[r2SCAN] Ti3S (space group #86): nearest-neighbour bond length d(Ti–S) = 2.45 Å
[r2SCAN] Y3CaSe4 (space group #65): worst-axis resistivity scaling figure of merit ρ0 × λ = 17.7 ×10⁻¹⁶ Ω m²
[r2SCAN] Al2MnSe2S2 (space group #5), at a temperature of 600 K: 50% thermal conductivity accumulation frequency = 40 cm⁻¹, 90% thermal conductivity accumulation frequency = 97 cm⁻¹
[PET-OMat-S+D3(BJ) (machine-learned potential)] BeNaSb (space group #129): lowest Γ-point phonon frequency excluding acoustic modes (imaginary reported as negative) = 26.31 cm⁻¹, mean κ_lat (T = 300 K) = 5.135 W/(m·K), lattice contribution to the thermal conductivity normal to the c axis at 300 K = 6.386 W/(m·K), c-axis component of the lattice thermal conductivity tensor at 300 K = 2.633 W/(m·K), Tr(κL)/3 at 300 K with zero isotopic mass variance = 5.155 W/(m·K)
[the study of a defect (r2SCAN+rVV10, along one configuration coordinate)] BeZnS2 (space group #33), P at the S position (PS): acceptor-related photoluminescence bandwidth (room temperature) = 0.40 eV, HR factor of the defect = 9.3
[r2SCAN] Hf2Ti (space group Pnma): worst-axis resistivity scaling figure of merit ρ0 × λ = 26.2 ×10⁻¹⁶ Ω m²
[MACE-MPA-0 (machine-learned potential)] BSi2As (space group #122), +1.5% (001) biaxial strain: atomic volume = 16 Å3/atom
[HSE06] wurtzite GaN (space group P63mc), Al on Ga's site next to a vacancy of Ga: transition level ε(0/+) measured from the VBM = 0.71 eV, donor ionization energy (0/+) = 2.49 eV, acceptor ionization energy (-/0) = 1.38 eV, transition level ε(-/0) measured down from the CBM = 1.82 eV, transition level ε(2-/-) measured from the VBM = 1.81 eV, transition level ε(2-/-) measured down from the CBM = 1.39 eV